Calculated properties

- CaNi5 (space group P6/mmm), (10-11) surface, ending in half a plane of Ni over Ni and CaNi2: r2SCAN work function 4.07 eV
- Ca2Ir2InSn3 (space group Cm), (001) surface, ending in In over CaIr: r2SCAN work function 3.98 eV
- cubic europium difluoride(110) surface, terminated by half a layer of EuF2 over EuF2: r2SCAN work function 1.99 eV
- Ta2GaC (space group R3m), (10-11) surface, ending in Ta over C: r2SCAN work function 3.96 eV
- Ag3BiO4 (space group P-43n), (111) surface, ending in half a plane of Bi over O: r2SCAN work function 4.87 eV
- Sc2SeS(10-14) surface (space group R-3m, no. 166): r2SCAN work function 2.79 eV
- YTaGe(100) surface (space group P4/nmm, no. 129), t_film = 4.0 Å: r2SCAN work function 3.29 eV
- TiCoSi(100) surface (space group Pnma, no. 62), terminated by Ti over Ti: r2SCAN work function 3.48 eV
- Y2Mo2C3 (space group C2/m), (001) surface, ending in Mo over C: r2SCAN work function 4.25 eV
- ThNi2Si2(001) surface (space group I4/mmm, no. 139), terminated by half a layer of Th over Si: r2SCAN work function 2.58 eV
- Ti6Ru7Al16 (space group Fm-3m), (110) surface, ending in 2 Al over 2 Ti, 2 Al and 4 Ru: r2SCAN work function 4.33 eV
- Sc4PdPt2(10-11) surface (space group R-3m, no. 166), terminated by Sc over Pt, Sc and Pd: r2SCAN work function 3.18 eV
- FeSi (space group C2/m), (510) surface: r2SCAN work function 4.64 eV
- Sr2Au2Bi(110) surface (space group Cmmm, no. 65), t_film = 9.0 Å: HSE06 (remark: doubtful) work function 2.54 eV
- BaRu4Sb12(110) surface (space group Im-3, no. 204), terminated by 2 Sb over Ru2Sb2: r2SCAN work function 4.73 eV
- PuPd (space group Pnma), (100) surface, ending in Pd over Pu: r2SCAN work function 3.64 eV
- Mn3Cu2(102) surface (space group I4/mmm, no. 139): r2SCAN work function 3.90 eV
- LaAu2(0001) surface (space group P6/mmm, no. 191), terminated by 2 Au over La: r2SCAN work function 4.54 eV
- CaIn3Bi2(001) surface (space group C2/c, no. 15), t_film = 13.2 Å: WC work function 3.80 eV
- TiWRe2 (space group R-3m), (11-20) surface: r2SCAN work function 4.84 eV
- ZrTiMn4, (10-10) thin film, ≈12 Å thick, Mn → Co substitution at the outermost Mn sites: r2SCAN (remark: doubtful) work function 3.72 eV
- Pu2Pd2In(100) surface (space group P4/mbm, no. 127), t_film = 7.4 Å: LDA (remark: not the ground state) work function 3.35 eV
- Cu2HgSnTeS3(110) surface (space group Cm, no. 8), terminated by half a layer of Te over Cu: r2SCAN work function 5.42 eV
- Ni3PdSi4 (space group P21/m), (012) surface, no spin: r2SCAN work function 4.78 eV
- Zr2Ni4GaSb(10-10) surface (space group P-3m1, no. 164), t_film = 10.7 Å: PBEsol work function 3.73 eV
- La2Te(101) surface (space group I4/mmm, no. 139), terminated by half a layer of La over La and La: r²SCAN+rVV10 work function 2.85 eV
- LiNbO3-type zinc metastannate(0001) surface, terminated by half a layer of Sn over 3 O: r2SCAN work function 7.31 eV
- TiTa3N4(221) surface (space group Pm-3m, no. 221), terminated by 2 N (out of Ta2N2) over TiTaN2: r2SCAN work function 4.33 eV
- NbPtSi(011) surface (space group Pnma, no. 62): r2SCAN work function 3.88 eV
- NbSi(111) surface (space group Cmcm, no. 63): r2SCAN work function 4.45 eV
- Zr2NiP(10-1) surface (space group P21/m, no. 11), spin polarization neglected: r2SCAN work function 3.05 eV
- YCo4B4(001) surface (space group P42/nmc, no. 137), terminated by Y over 2 Co: r2SCAN work function 2.30 eV